HSE06 run on BaZr(BO3)2 (R-3), Al on Zr's site (remark: further charges may be stable) finished: (0/-1) acceptor level above the valence band = 0.89 eV, (0/-1) acceptor level below the conduction band = 5.16 eV